## CsCl-type ScRu
r²SCAN results
1D u_rms(Sc) at 0 K: 0.044 Å
1D u_rms(Ru) at 0 K: 0.036 Å

## Ru3Sb on top of a-Al2O3
r2SCAN with HSE06 band edges results
remark: a learned potential made the glass; doubtful
Φ_Bp: 3.771 eV

## monoclinic BaNiFeF7 in Cc
r2SCAN+U results
antiferromagnetic ordering temperature: 33 K
molecular-field ordering temperature: 118 K
paramagnetic Curie temperature θ_p: -118 K
energy span of the magnon dispersion: 14 meV
maximum spin wave speed c_max: 4.1 km s⁻¹
spin-wave velocity along the slowest direction: 1.8 km s⁻¹

## RbTl2ZnCl5 in I4/mcm
r2SCAN+rVV10 results
hull distance: 0.0 meV/atom
crystal binding energy relative to isolated atoms: 3.11 eV/atom
crystallographic density D_x: 4.91 g cm⁻³
energy of formation including the spin-orbit interaction: -1.537 eV/atom

## monoclinic Cs2La2PaSe6 in C2/m, for T = 300 K
r2SCAN+rVV10 results
frequency at which the normalised accumulated lattice thermal conductivity for 100 nm crystallites reaches 50%: 41 cm⁻¹
frequency at which the normalised accumulated lattice thermal conductivity for 100 nm crystallites reaches 90%: 117 cm⁻¹

## cubic Mg6GeO8 in Fm-3m, positive charge carriers (holes)
HSE06 with spin–orbit coupling results
thermopower S with 1e+18 carriers/cm³ at 900 K: 899 μV K⁻¹
thermopower S with 1e+19 carriers/cm³ at 900 K: 701 μV K⁻¹
thermopower S with 1e+20 carriers/cm³ at 900 K: 503 μV K⁻¹
thermopower S with 1e+21 carriers/cm³ at 900 K: 305 μV K⁻¹

## tetragonal La2Cu2AsO2Te in P4mm
r²SCAN results
volume: 19.4 A^3/atom

## BaSrRhH5 in Imm2, +2.4% uniaxial strain along [100], other dimensions held
EV93 results
theoretical band gap: 0.73 eV